Calculated properties

## Ti2TaAu2N2 (P63/mmc, no. 194)
r²SCAN results
unit cell volume (Z = 2): 184.9 Å³
volume per atom: 13.21 Å³

## Mg2In6Sn (Fmmm, no. 69)
r2SCAN+rVV10 results
cell volume V: 879.5 Å³
number of formula units Z: 4